Simulation summary

- a-Sr0.7Al0.3O0.99N0.11 on a Ge substrate: r²SCAN with hybrid band edges (remark: a learned potential made the glass; this method failed its lab check) conduction band discontinuity (Sr0.7Al0.3O0.99N0.11 relative to Ge) 1.795 eV, valence band discontinuity (barrier for holes) 1.622 eV